Computed values

We ran the study of a defect in HSE06 (in r²SCAN+rVV10's lattice) on a Fe(Ge) center in triclinic Ge4S3Se (#2) and found that its HSE06 defect acceptor level above the VBM is 1.40 eV and its HSE06 ionization energy of the deepest defect level, measured from the nearer band edge is 0.24 eV.